First-principles data

## Ba6Mg11F34 (space group P-1)
r2SCAN meta-GGA results
isochoric heat capacity (50 K): 194 J/(mol K)
isochoric heat capacity (100 K): 505 J/(mol K)
isochoric heat capacity (200 K): 903 J/(mol K)
isochoric heat capacity (298 K): 1071 J/(mol K)
isochoric heat capacity (600 K): 1214 J/(mol K)
isochoric heat capacity (1000 K): 1250 J/(mol K)

## VFe2Co (space group P4/mmm)
r2SCAN meta-GGA results
energy above hull: 82 meV/atom
cohesive energy: 4.77 eV/atom
states at Fermi level: 0.94 per eV per atom
unenhanced Sommerfeld coefficient: 8.84 mJ/(mol K²)
density: 7.68 g/cm³

## RuSb (space group Pnma, #62)
PBEsol+DMFT results
electronic heat capacity coefficient γ: 5.848 mJ/(mol K²)

## GaPt5Mg2 (space group Pbam, #55)
r2SCAN meta-GGA results
energy above hull: 0.0 meV/atom
cohesive energy: 5.13 eV/atom
states at Fermi level: 0.38 per eV per atom
unenhanced Sommerfeld coefficient: 7.12 mJ/(mol K²)
density: 15.13 g/cm³
formation energy with spin-orbit coupling: -0.755 eV/atom

## Pd7Hf (space group Fm-3m, #225)
r2SCAN meta-GGA results
energy above hull: 60 meV/atom
cohesive energy: 4.82 eV/atom
states at Fermi level: 0.72 per eV per atom
unenhanced Sommerfeld coefficient: 13.68 mJ/(mol K²)
density: 12.46 g/cm³
formation energy with spin-orbit coupling: -0.439 eV/atom

## tantalum-titanium-nickel metallic glass (46 at.% Ta, 44 at.% Ti and 10 at.% Ni)
r2SCAN meta-GGA results
remark: a learned potential made the glass; some cells are partly ordered
states at Fermi level: 1 per eV per atom
bare Sommerfeld coefficient: 2.9 ×10⁻⁴ k_B/K per atom

## AlFe3Sc2 (space group P63/mmc, #194)
PBEsol+DMFT results
electronic heat capacity coefficient γ: 69.66 mJ/(mol K²)

## MoGe2 (space group P6222)
PBEsol+DMFT results
electronic heat capacity coefficient γ: 1.005 mJ/(mol K²)